DFT results

We ran PET-OMAD-S (machine-learned potential) on L12 YPt₃ (biaxial ε∥ = +1%, (001) plane) and found that its lowest optical phonon at the zone centre (negative if imaginary) is 115.1 cm⁻¹.
We ran PET-OMat-S+D3(BJ) (machine-learned potential) on rhombohedral BaTiO₃ (R3m) (biaxial ε∥ = -2.4%, (0001) plane) and found that its lowest optical phonon at the zone centre (negative if imaginary) is 166.9 cm⁻¹.
When VTa₂C₃ (P3̄m1) is calculated with PET-OMat-S (machine-learned potential), the lowest optical phonon at the zone centre (negative if imaginary) is 91.70 cm⁻¹.
When Ag₂Ga₃ (P3̄m1) is calculated with PET-OMat-S (machine-learned potential), the lowest optical phonon at the zone centre (negative if imaginary) is 47.19 cm⁻¹.
When Lu₂InN₃ (P3̄m1) is calculated with PET-MAD-S 1.6 (machine-learned potential), the lowest optical phonon at the zone centre (negative if imaginary) is 88.57 cm⁻¹, the mean lattice thermal conductivity at 300 K is 19.01 W/(m K), the lattice thermal conductivity across the c axis at 300 K is 19.80 W/(m K), the lattice thermal conductivity along the c axis at 300 K is 17.42 W/(m K) and the mean lattice thermal conductivity at 300 K with a single isotope of each element is 19.04 W/(m K).
When cubic ReO3 (Pm-3m) (-2.25% uniaxial strain along [110]) is calculated with r2SCAN meta-GGA, the lowest optical phonon at the zone centre (negative if imaginary) is 355.5 cm⁻¹.
We ran DFT (PBEsol) on L12 NbIr₃ and found that its lowest optical phonon at the zone centre (negative if imaginary) is 139.6 cm⁻¹, its electron-phonon coupling constant λ is 0.216 and its electrons' mean free path at 300 K is 19.13 nm.
When CrB-type CaSi (biaxial ε∥ = +1.6%, (001) plane) is calculated with PET-OMAD-S (machine-learned potential), the lowest optical phonon at the zone centre (negative if imaginary) is 148.9 cm⁻¹.
When GeScInSe₄ (I4̄m2) is calculated with PET-OMat-S (machine-learned potential), the lowest optical phonon at the zone centre (negative if imaginary) is -67.44 cm⁻¹.
We ran DFT (PBEsol) on LiBeSb (P4/nmm) (remark: doubtful) and found that its lowest optical phonon at the zone centre (negative if imaginary) is 15.97 cm⁻¹, its mean electronic relative permittivity is 11.81 and its long-wavelength refractive index (mean over directions) is 3.437.
When NaCl (biaxial ε∥ = -1.5%, (001) plane) is calculated with SevenNet-0+D3(BJ) (machine-learned potential), the lowest optical phonon at the zone centre (negative if imaginary) is 156.9 cm⁻¹.
We ran DFT (PBE) on ScYGaN₃ (P3m1) and found that its lowest optical phonon at the zone centre (negative if imaginary) is 100.7 cm⁻¹.
We ran PET-MAD-S 1.6 (machine-learned potential) on RbSnAs (P6₃mc) and found that its lowest optical phonon at the zone centre (negative if imaginary) is 37.00 cm⁻¹, its mean lattice thermal conductivity at 300 K is 2.245 W/(m K), its lattice thermal conductivity across the c axis at 300 K is 2.542 W/(m K), its lattice thermal conductivity along the c axis at 300 K is 1.651 W/(m K) and its mean lattice thermal conductivity at 300 K with a single isotope of each element is 2.269 W/(m K).
We ran PET-OMat-S (machine-learned potential) on a two-dimensional structure of GaTe and found that its lowest optical phonon at the zone centre (negative if imaginary) is 42.09 cm⁻¹.
We ran MACE-MPA-0 (machine-learned potential) on ZrSiC₂ (R3m) and found that its lowest optical phonon at the zone centre (negative if imaginary) is 38.43 cm⁻¹.
When rock-salt LaSe (biaxial ε∥ = +0.5%, (001) plane) is calculated with PET-OMat-S (machine-learned potential), the lowest optical phonon at the zone centre (negative if imaginary) is 170.4 cm⁻¹.
We ran DFT (PBEsol) on ordered Sc₀.₅In₀.₅N (P4̄m2) and found that its lowest optical phonon at the zone centre (negative if imaginary) is 159.7 cm⁻¹, its mean electronic relative permittivity is 6.874, its mean lattice thermal conductivity at 300 K is 54.62 W/(m K), its lattice thermal conductivity across the c axis at 300 K is 63.51 W/(m K), its lattice thermal conductivity along the c axis at 300 K is 36.84 W/(m K) and its mean lattice thermal conductivity at 300 K with a single isotope of each element is 54.91 W/(m K).
We ran r2SCAN meta-GGA on TaRu₂Al (P4/mmm) and found that its lowest optical phonon at the zone centre (negative if imaginary) is 149.1 cm⁻¹, its resistivity from phonons at 300 K (in the basal plane) is 15.76 μΩ cm, its resistivity from phonons at 300 K (along c) is 5.583 μΩ cm, its electron-phonon coupling constant λ is 0.062 and its electrons' mean free path at 300 K is 74.95 nm.
We ran DFT (PBE) on fluorite-type LaH₂ (biaxial ε∥ = +2%, (001) plane) and found that its lowest optical phonon at the zone centre (negative if imaginary) is 770.4 cm⁻¹.
When TiMoN₂ (P6̄m2) is calculated with DFT (PBEsol), the lowest optical phonon at the zone centre (negative if imaginary) is 246.8 cm⁻¹.
When MgAl (Fd3̄m) (with the lattice vectors of LiAl) is calculated with PET-OMat-S (machine-learned potential), the lowest optical phonon at the zone centre (negative if imaginary) is 244.4 cm⁻¹.
When antifluorite K₂Te (under uniaxial strain of +1% in the [001] direction) is calculated with DFT (PBEsol), the lowest optical phonon at the zone centre (negative if imaginary) is 105.3 cm⁻¹.
When KZnSb (P6̄m2) (biaxial ε∥ = +4.5%, (0001) plane) is calculated with DFT (PBEsol), the lowest optical phonon at the zone centre (negative if imaginary) is 80.06 cm⁻¹.
We ran DFT (PBEsol) on Ta₂MoN₃ (P6̄) and found that its lowest optical phonon at the zone centre (negative if imaginary) is 142.1 cm⁻¹, its resistivity from phonons at 300 K (in the basal plane) is 38.32 μΩ cm, its resistivity from phonons at 300 K (along c) is 47.18 μΩ cm, its electron-phonon coupling constant λ is 0.682 and its electrons' mean free path at 300 K is 3.697 nm.